{"compound": "cubic perovskite calcium metastannate", "space_group": "Pm-3m", "method": "PET-OMat-S+D3(BJ) (machine-learned potential)", "unit cell volume [Å³]": 66.07, "number of atoms in the cell": 5}